At the DFT (r2SCAN) level, intermetallic TiPd₃Zn₂ (P4/mmm) shows a number of electrons in occupied 3d states per Ti atom of 2.8, an EF-referenced center of mass of the occupied Ti 3d partial DOS of -1.88 eV, a number of electrons in occupied 4d states per Pd atom of 9.4, an EF-referenced center of mass of the occupied Pd 4d partial DOS of -3.55 eV, a number of electrons in occupied 3d states per Zn atom of 10 and an EF-referenced center of mass of the occupied Zn 3d partial DOS of -7.53 eV.
At the DFT (r2SCAN) level, ZrRhPdAl (F-43m) shows a number of electrons in occupied 3p states per Al atom of 2.3 and an EF-referenced center of mass of the occupied Al 3p partial DOS of -3.40 eV.
According to DFT (r2SCAN), Y2Fe4RhB4 (Fmmm) has a number of electrons in occupied 4d states per Y atom of 2.0, an EF-referenced center of mass of the occupied Y 4d partial DOS of -3.08 eV, a number of electrons in occupied 3d states per Fe atom of 6.8, an EF-referenced center of mass of the occupied Fe 3d partial DOS of -2.41 eV, a number of electrons in occupied 4d states per Rh atom of 8.2 and an EF-referenced center of mass of the occupied Rh 4d partial DOS of -3.46 eV.
At the DFT (r2SCAN) level, intermetallic TiCo₃Zn₂ (Cmmm) shows a number of electrons in occupied 3d states per Ti atom of 3.0, an EF-referenced center of mass of the occupied Ti 3d partial DOS of -2.12 eV, a number of electrons in occupied 3d states per Co atom of 8.0, an EF-referenced center of mass of the occupied Co 3d partial DOS of -1.91 eV, a number of electrons in occupied 3d states per Zn atom of 9.9 and an EF-referenced center of mass of the occupied Zn 3d partial DOS of -7.16 eV.
According to DFT (r2SCAN), Sc₃Mn₂RhGe₃ (scandium manganese rhodium germanide) (Amm2) has a number of electrons in occupied 3d states per Sc atom of 1.9, an EF-referenced center of mass of the occupied Sc 3d partial DOS of -2.17 eV, a number of electrons in occupied 3d states per Mn atom of 5.6, an EF-referenced center of mass of the occupied Mn 3d partial DOS of -3.26 eV, a number of electrons in occupied 4d states per Rh atom of 8.4 and an EF-referenced center of mass of the occupied Rh 4d partial DOS of -2.73 eV.
According to DFT (r2SCAN), Sc₃Ni₄P₄ (scandium nickel phosphide) (Immm) has a number of electrons in occupied 3d states per Sc atom of 2.1, an EF-referenced center of mass of the occupied Sc 3d partial DOS of -3.09 eV, a number of electrons in occupied 3d states per Ni atom of 8.9, an EF-referenced center of mass of the occupied Ni 3d partial DOS of -2.50 eV, a number of electrons in occupied 3p states per P atom of 3.9 and an EF-referenced center of mass of the occupied P 3p partial DOS of -4.91 eV.
At the DFT (r2SCAN) level, intermetallic AuInAl (P4/nmm) shows a number of electrons in occupied 3p states per Al atom of 2.1 and an EF-referenced center of mass of the occupied Al 3p partial DOS of -3.92 eV.
According to DFT (r2SCAN), La2CoInGa (P4/mmm) has a number of electrons in occupied 5s states per In atom of 1.3, an EF-referenced center of mass of the occupied In 5s partial DOS of -5.09 eV, a number of electrons in occupied 5p states per In atom of 2.0, an EF-referenced center of mass of the occupied In 5p partial DOS of -1.11 eV, a number of electrons in occupied 4s states per Ga atom of 1.2 and an EF-referenced center of mass of the occupied Ga 4s partial DOS of -6.36 eV.
At the DFT (r2SCAN) level, half-Heusler HfCoSb shows a number of electrons in occupied 5p states per Sb atom of 3.6 and a VBM-referenced center of mass of the occupied Sb 5p partial DOS of -3.45 eV.
According to r2SCAN+rVV10, HgTl₂S (mercury thallium sulfide) (R3m) has a number of electrons in occupied 5d states per Hg atom of 10, an EF-referenced center of mass of the occupied Hg 5d partial DOS of -7.19 eV, a number of electrons in occupied 6s states per Tl atom of 1.8, an EF-referenced center of mass of the occupied Tl 6s partial DOS of -5.52 eV, a number of electrons in occupied 6p states per Tl atom of 1.3 and a number of electrons in occupied 3p states per S atom of 4.6.
At the DFT (r2SCAN) level, intermetallic Ba₈SrAg₂ (C2/m) shows a number of electrons in occupied 5p states per Ba atom of 6.0, an EF-referenced center of mass of the occupied Ba 5p partial DOS of -14.79 eV, a number of electrons in occupied 4d states per Ag atom of 9.9 and an EF-referenced center of mass of the occupied Ag 4d partial DOS of -5.07 eV.
At the DFT (r2SCAN) level, As2 O1 Zr6 (C2/m) shows a number of electrons in occupied 2p states per O atom of 4.8 and an EF-referenced center of mass of the occupied O 2p partial DOS of -7.09 eV.
At the DFT (r2SCAN) level, AcScIrO6 (P312) shows a number of electrons in occupied 3d states per Sc atom of 1.2, a VBM-referenced center of mass of the occupied Sc 3d partial DOS of -3.09 eV, a number of electrons in occupied 6d states per Ac atom of 0.9, a VBM-referenced center of mass of the occupied Ac 6d partial DOS of -3.21 eV, a number of electrons in occupied 5f states per Ac atom of 0.4 and a VBM-referenced center of mass of the occupied Ac 5f partial DOS of -2.59 eV.
At the DFT (r2SCAN) level, Ba2Ca2Ni3C5 (C2/m) shows a number of electrons in occupied 5p states per Ba atom of 6.0, an EF-referenced center of mass of the occupied Ba 5p partial DOS of -14.26 eV, a number of electrons in occupied 3d states per Ni atom of 8.8, an EF-referenced center of mass of the occupied Ni 3d partial DOS of -2.04 eV, a number of electrons in occupied 2p states per C atom of 3.5 and an EF-referenced center of mass of the occupied C 2p partial DOS of -4.80 eV.
According to r2SCAN+rVV10, Ba₂IrPtN (barium iridium platinum nitride) (P4/mmm) has a number of electrons in occupied 5p states per Ba atom of 6.0, an EF-referenced center of mass of the occupied Ba 5p partial DOS of -13.07 eV, a number of electrons in occupied 5d states per Ir atom of 7.7, an EF-referenced center of mass of the occupied Ir 5d partial DOS of -2.53 eV, a number of electrons in occupied 5d states per Pt atom of 9.5 and an EF-referenced center of mass of the occupied Pt 5d partial DOS of -1.59 eV.
According to DFT (r2SCAN), intermetallic LiPu₄Tl₅ (P4/mmm) has a number of electrons in occupied 6p states per Tl atom of 1.8 and an EF-referenced center of mass of the occupied Tl 6p partial DOS of -1.91 eV.
According to DFT (r2SCAN), RbAmO₂ (rubidium americium oxide) (P6₃/mmc) has a number of electrons in occupied 4p states per Rb atom of 5.9, an EF-referenced center of mass of the occupied Rb 4p partial DOS of -12.96 eV, a number of electrons in occupied 6d states per Am atom of 1.2, an EF-referenced center of mass of the occupied Am 6d partial DOS of -4.48 eV, a number of electrons in occupied 5f states per Am atom of 6.3 and an EF-referenced center of mass of the occupied Am 5f partial DOS of -1.28 eV.
According to DFT (r2SCAN), intermetallic Sc₂Co₃Ga₄ (Fmmm) has a number of electrons in occupied 3d states per Sc atom of 1.9, an EF-referenced center of mass of the occupied Sc 3d partial DOS of -2.15 eV, a number of electrons in occupied 3d states per Co atom of 7.8, an EF-referenced center of mass of the occupied Co 3d partial DOS of -2.66 eV, a number of electrons in occupied 4s states per Ga atom of 1.1 and an EF-referenced center of mass of the occupied Ga 4s partial DOS of -6.81 eV.
According to DFT (r2SCAN), La5Bi (Cmmm) has a number of electrons in occupied 5d states per La atom of 2.3, an EF-referenced center of mass of the occupied La 5d partial DOS of -1.05 eV, a number of electrons in occupied 4f states per La atom of 0.1, an EF-referenced center of mass of the occupied La 4f partial DOS of -0.72 eV, a number of electrons in occupied 6s states per Bi atom of 1.6 and an EF-referenced center of mass of the occupied Bi 6s partial DOS of -10.99 eV.
According to DFT (r2SCAN), intermetallic CaNiGa₃ (I4mm) has a number of electrons in occupied 3d states per Ni atom of 8.9, an EF-referenced center of mass of the occupied Ni 3d partial DOS of -1.86 eV, a number of electrons in occupied 4s states per Ga atom of 1.2, an EF-referenced center of mass of the occupied Ga 4s partial DOS of -6.28 eV, a number of electrons in occupied 4p states per Ga atom of 2.4 and an EF-referenced center of mass of the occupied Ga 4p partial DOS of -3.11 eV.
At the DFT (r2SCAN) level, La₂Ni₂Ge₃ (lanthanum nickel germanide) (Cmcm) shows a number of electrons in occupied 4s states per Ge atom of 1.4, an EF-referenced center of mass of the occupied Ge 4s partial DOS of -8.62 eV, a number of electrons in occupied 4p states per Ge atom of 2.9 and an EF-referenced center of mass of the occupied Ge 4p partial DOS of -2.80 eV.
According to r2SCAN+rVV10, Mo1 Se2 Te4 W2 (P3m1) has a number of electrons in occupied 5p states per Te atom of 4.1, a VBM-referenced center of mass of the occupied Te 5p partial DOS of -3.23 eV, a number of electrons in occupied 4p states per Se atom of 4.3 and a VBM-referenced center of mass of the occupied Se 4p partial DOS of -3.97 eV.
According to DFT (r2SCAN), intermetallic Zr₄NbPd₃ (P4/mmm) has a number of electrons in occupied 4d states per Zr atom of 3.0, an EF-referenced center of mass of the occupied Zr 4d partial DOS of -2.07 eV, a number of electrons in occupied 4d states per Nb atom of 4.4, an EF-referenced center of mass of the occupied Nb 4d partial DOS of -1.29 eV, a number of electrons in occupied 4d states per Pd atom of 9.2 and an EF-referenced center of mass of the occupied Pd 4d partial DOS of -3.88 eV.
According to DFT (r2SCAN), TmRh₄Ge₂ (thulium rhodium germanide) (Pnma) has a number of electrons in occupied 4p states per Ge atom of 2.7 and an EF-referenced center of mass of the occupied Ge 4p partial DOS of -4.31 eV.
At the DFT (r2SCAN) level, Sr3Rh4Si4 (Immm) shows a number of electrons in occupied 4d states per Rh atom of 8.6, an EF-referenced center of mass of the occupied Rh 4d partial DOS of -2.71 eV, a number of electrons in occupied 3p states per Si atom of 3.0 and an EF-referenced center of mass of the occupied Si 3p partial DOS of -3.10 eV.
According to DFT (r2SCAN), CaIrAl5 (P4/mmm) has a number of electrons in occupied 5d states per Ir atom of 8.2, an EF-referenced center of mass of the occupied Ir 5d partial DOS of -3.60 eV, a number of electrons in occupied 3p states per Al atom of 2.2 and an EF-referenced center of mass of the occupied Al 3p partial DOS of -3.25 eV.
At the DFT (r2SCAN) level, intermetallic Pd₂InSn₂ (Pmmn) shows a number of electrons in occupied 4d states per Pd atom of 9.4, an EF-referenced center of mass of the occupied Pd 4d partial DOS of -3.72 eV, a number of electrons in occupied 5s states per In atom of 1.1, an EF-referenced center of mass of the occupied In 5s partial DOS of -6.27 eV, a number of electrons in occupied 5p states per In atom of 2.0 and an EF-referenced center of mass of the occupied In 5p partial DOS of -4.14 eV.
At the DFT (r2SCAN) level, SrPtO₃ (strontium platinum oxide) (P6₃mc) shows a number of electrons in occupied 5d states per Pt atom of 7.6, a VBM-referenced center of mass of the occupied Pt 5d partial DOS of -4.07 eV, a number of electrons in occupied 2p states per O atom of 5.0 and a VBM-referenced center of mass of the occupied O 2p partial DOS of -3.54 eV.
According to DFT (r2SCAN), intermetallic La₃IrPt₂Zn₃ (P-62m) has a number of electrons in occupied 5d states per Pt atom of 9.0, an EF-referenced center of mass of the occupied Pt 5d partial DOS of -3.51 eV, a number of electrons in occupied 3d states per Zn atom of 10 and an EF-referenced center of mass of the occupied Zn 3d partial DOS of -7.24 eV.
At the r2SCAN+rVV10 level, Rb₂NaUTe₄ (rubidium sodium uranium telluride) (P2/m) shows a number of electrons in occupied 4p states per Rb atom of 6.0, a VBM-referenced center of mass of the occupied Rb 4p partial DOS of -11.08 eV, a number of electrons in occupied 6d states per U atom of 2.6, a number of electrons in occupied 5f states per U atom of 2.9, a VBM-referenced center of mass of the occupied U 5f partial DOS of -0.79 eV and a number of electrons in occupied 5s states per Te atom of 1.7.
At the DFT (r2SCAN) level, intermetallic Sc₃Cu₂Ga₇ (R-3m) shows a number of electrons in occupied 4p states per Ga atom of 2.4 and an EF-referenced center of mass of the occupied Ga 4p partial DOS of -4.04 eV.
At the DFT (r2SCAN) level, intermetallic ThBeSn (P6₃/mmc) shows a number of electrons in occupied 5p states per Sn atom of 2.6 and an EF-referenced center of mass of the occupied Sn 5p partial DOS of -3.13 eV.